{"compound": "Ca(N3)2 (calcium diazide)", "space_group": "Fddd", "method": "r2SCAN+rVV10", "cell volume [Å³]": 721.8, "number of atoms in the cell": 56}
{"compound": "Hf3ZrC2Si2", "space_group": "Pm", "method": "GGA-PBEsol", "volume of the conventional unit cell [Å³]": 111.9, "number of atoms in the cell": 8}